Computed values

Crystal; Symmetry; Method; Result
Ni3In2S2 shandite; -; r²SCAN; "conventional cell volume (hexagonal axes) 337.6 Å³; number of atoms in the cell 21; volume per atom 16.07 Å³"
La4PS3; I4/mmm; SevenNet-l3i5 (machine-learned potential); "conventional cell volume (Z = 2) 416.4 Å³; volume per atom 26.02 Å³"